Simulation summary

At the r2SCAN+rVV10 level, RhF6 (Pnma) shows a density-of-states mass of conduction electrons of 19 m0, a conduction band effective density of states Nc at room temperature of 2e+21 per cm³, a splitting between the lowest CB and the next like-spin CB of 0.00 eV, a hole effective mass of 28 m0, a density-of-states mass md* for holes of 19 m0 and a valence band effective density of states Nv at room temperature of 2.1e+21 per cm³.